Calculated properties

Within r2SCAN meta-GGA, tetragonal SiS2 (I-42d, #122) is found to have a total magnetic moment of 0.00 μB per formula unit.
monoclinic Pb7Ni8SnI8O48 (C2, #5) was studied in HSE06 hybrid DFT (remark: the magnetic order is undecided), where its total magnetic moment equals 0.00 μB per formula unit.
Within r2SCANh, tetragonal La20Ag3CuS32 (I-4, #82) is found to have a total magnetic moment of 0.00 μB per formula unit.
Within r2SCAN+U, tetragonal SrMg6MnO8 (P4/mmm, #123) is found to have a total magnetic moment of 0.00 μB per formula unit.
V2SSeTe2 (P3m1) was studied in r2SCAN+rVV10 (remark: another spin order may be lower), where its total magnetic moment equals 2.44 μB per formula unit.
Within PBE+D3, cubic perovskite EuTiO3 (remark: in its own antiferromagnetic order) is found to have a total magnetic moment of 0.00 μB per formula unit.
Within WC, orthorhombic MnFe3Ni3Co (Pmm2, #25) (remark: another spin order may be lower) is found to have a total magnetic moment of 14.16 μB per formula unit.
Heusler MnNi2Si was studied in DFT (PBEsol), where its total magnetic moment equals 3.68 μB per formula unit.
orthorhombic AuGeNbO5 (Pca2_1, #29) was studied in r2SCAN+rVV10, where its total magnetic moment equals 0.00 μB per formula unit.
Within r2SCAN+rVV10, cubic Sr2FeMoO6 is found to have a total magnetic moment of 4.0 μB per formula unit.
tetragonal ScWOF5 (I4/m, #87) was studied in r2SCAN+U, where its total magnetic moment equals 0.00 μB per formula unit.
orthorhombic InGeO (Cmme, #67) was studied in r2SCAN meta-GGA, where its total magnetic moment equals 0.00 μB per formula unit.
triclinic GdAlTe2 (P1, #1) was studied in DFT (PBEsol) (remark: another spin order may be lower), where its total magnetic moment equals 7.0 μB per formula unit.
Within DFT-LDA, cubic MnS2 (Fd-3m, #227) is found to have a total magnetic moment of 2.79 μB per formula unit.
Within r2SCAN+U+rVV10, monoclinic CsTl2TiBr6 (C2/m, #12) is found to have a total magnetic moment of 0.00 μB per formula unit.
cubic MnAl (Pm-3m, #221) was studied in DFT (PBEsol) (remark: another spin order may be lower), where its total magnetic moment equals 1.84 μB per formula unit.
Within r2SCAN meta-GGA, SrNiH4 (Cmcm) is found to have a total magnetic moment of 0.00 μB per formula unit.
Within r2SCAN meta-GGA, orthorhombic Nb2N (Pnnm, #58) is found to have a total magnetic moment of 0.00 μB per formula unit.
tetragonal NbV2In (P4/mmm, #123) was studied in r2SCAN meta-GGA, where its total magnetic moment equals 0.00 μB per formula unit.
Within r2SCANh, monoclinic La7Cu8GaO16 (C2/m, #12) is found to have a total magnetic moment of 0.00 μB per formula unit.
monoclinic AgCrO3 (C2/c, #15) was studied in r2SCAN+U, where its total magnetic moment equals 1.0 μB per formula unit.
tetragonal NaPrO2 (I4_1/amd, #141) was studied in PBE0 (remark: other calculations of this phase find no net moment), where its total magnetic moment equals 2.0 μB per formula unit.
tetragonal ZrOs2Si2 (I4/mmm, #139) was studied in r2SCAN meta-GGA, where its total magnetic moment equals 0.00 μB per formula unit.
tetragonal Mn7Pd9 (I4/mmm, #139) was studied in BEEF-vdW (remark: not the ground state), where its total magnetic moment equals 31.73 μB per formula unit.